{"compound": "monoclinic Na3TlPa2Te6", "space_group": "C2/m", "method": "r²SCAN+rVV10", "zz component of the Tl electric-field-gradient tensor in its principal axis system [×10²¹ V/m²]": 7.28, "asymmetry parameter of the electric field gradient at Tl": 0.29}